First-principles data

When O in an interstitial site at the interface between NiSi(100) and the Si(111) substrate (0.65×10¹⁴ per cm²) is calculated with r2SCAN (remark: another sort of site lies lower; an idealized interface; this method failed its lab check), the shift of the electron barrier (doped less clean) is 0.01 eV.